First-principles data

Ag2S (Cmcm) / HSEsol / conventional cell volume: 244.7 Å³ / number of atoms in the cell: 12
gallium vanadium tungsten oxide GaVWO<sub>6</sub> (P4<sub>2</sub>nm) / GGA-PBE / conventional cell volume: 192.2 Å³ / number of atoms in the cell: 18
Ge3SbI5 (P3m1) / r2SCAN+rVV10 / conventional cell volume (Z = 1): 316.5 Å³
bismuth aluminum ruthenium telluride BiAlRuTe<sub>5</sub> (Pmn2<sub>1</sub>) / r2SCAN+rVV10 / conventional cell volume (Z = 10): 2414 Å³
hafnium molybdenum oxide Hf<sub>2</sub>MoO<sub>6</sub> (Pbcn) / r2SCAN+U / conventional cell volume (36 atoms): 433.8 Å³
NaCl-type NaBr / rev-vdW-DF2 / conventional cell volume (Z = 4): 208.9 Å³
rutile SnO2 (P42/mnm) / r²SCAN / conventional cell volume (6 atoms): 72.87 Å³
C<sub>20</sub>H<sub>28</sub>Br<sub>2</sub>O<sub>4</sub> (P2<sub>1</sub>/c) / rVV10 / conventional cell volume (Z = 2): 1015 Å³ / volume per atom: 9.395 Å³
CoAl<sub>2</sub> intermetallic (Fm-3m) / OFR2 / conventional cell volume (12 atoms): 175.5 Å³ / volume per atom: 14.62 Å³
Sr2Ti2SnO8 (C2/m) / LC-ωPBE / conventional cell volume (26 atoms): 358.0 Å³ / volume per atom: 13.77 Å³
Pt<sub>3</sub>GeSi<sub>2</sub> (C222) / OFR2 (remark: doubtful) / conventional cell volume (12 atoms): 191.0 Å³ / volume per atom: 15.92 Å³
rubidium rhodium fluoride RbRhF<sub>6</sub> (R-3m) / r2SCAN+rVV10 / conventional cell volume (hexagonal axes, Z = 3): 369.1 Å³
VO<sub>2</sub>(R) / GGA-PBE / conventional cell volume (6 atoms): 59.69 Å³ / volume per atom: 9.948 Å³
RbCs<sub>5</sub>Cl<sub>2</sub>Br<sub>4</sub> (C2/m) / vdW-DF2 / conventional cell volume: 1133 Å³ / number of atoms in the cell: 24 / volume per atom: 47.23 Å³
PbB<sub>4</sub>O<sub>7</sub> (Pmn2<sub>1</sub>) / PET-MAD (a learned potential that was trained on r2SCAN), at its own relaxed structure and not DFT's / conventional cell volume: 205.2 Å³ / number of formula units Z: 2
VCr<sub>3</sub> intermetallic (Fm-3m) / r²SCAN / conventional cell volume: 186.3 Å³ / number of formula units Z: 4
Ag12Sn2BiPb (I4/mmm) / GGA-PBEsol / conventional cell volume (Z = 2): 600.6 Å³
Nb (Im-3m) / GFN1-xTB (tight binding) / conventional cell volume (2 atoms): 38.21 Å³
CuNi2O4 (Fd-3m) / CHGNet 0.3.0 (machine-learned potential) / conventional cell volume: 557.8 Å³ / number of atoms in the cell: 56
Sr<sub>3</sub>BaSb<sub>2</sub>O (I4mm) / r2SCAN+rVV10 / conventional cell volume: 442.1 Å³ / number of atoms in the cell: 14
NbGe2Sb (R3m) / GGA-PBEsol / conventional cell volume (hexagonal axes): 241.3 Å³ / number of atoms in the cell: 12
TiW intermetallic (Cmmm) / EAM (force field) / conventional cell volume (Z = 2): 67.16 Å³
SrMg2Al2N4 (Cm) / r²SCAN / conventional cell volume: 221.6 Å³ / number of formula units Z: 2
Zn<sub>4</sub>MgSe<sub>2</sub>Te<sub>3</sub> (I-4m2) / SevenNet-l3i5 (machine-learned potential) / conventional cell volume (20 atoms): 558.8 Å³ / volume per atom: 27.94 Å³
PtPd2NiGe2 (P-4m2) / LAK / conventional cell volume: 92.90 Å³ / number of formula units Z: 1 / volume per atom: 15.48 Å³
sodium niobium oxide Na<sub>3</sub>NbO<sub>4</sub> (I-43m) / r²SCAN / conventional cell volume: 771.2 Å³ / number of formula units Z: 8
KCOF<sub>3</sub> (Pnma) / PBE0 / conventional cell volume: 352.1 Å³ / number of atoms in the cell: 24
BeLiNaGeSe<sub>4</sub> (I-4) / HSE06 / conventional cell volume (16 atoms): 369.7 Å³
tungsten titanium oxide WTiO<sub>4</sub> (Cmmm) / PET-MAD-S 1.6 (machine-learned potential) / conventional cell volume: 129.4 Å³ / number of atoms in the cell: 12
sodium indium chloride Na<sub>3</sub>InCl<sub>6</sub> (R-3) / r²SCAN / conventional cell volume (hexagonal axes): 758.3 Å³ / number of atoms in the cell: 30
scheelite WSrO<sub>4</sub> (I4<sub>1</sub>/a) / GGA-PBEsol / conventional cell volume (24 atoms): 345.8 Å³ / volume per atom: 14.41 Å³
titanium molybdenum nitride TiMoN (P4/nmm) / SevenNet-l3i5 (machine-learned potential) / conventional cell volume (Z = 2): 70.35 Å³ / volume per atom: 11.72 Å³